Computed values

We ran DFT-r2SCAN on monoclinic PtPdRu₆Si₄ in Pm and found that its mean distance from the Ru site to its first shell of neighbours is 2.704 Å.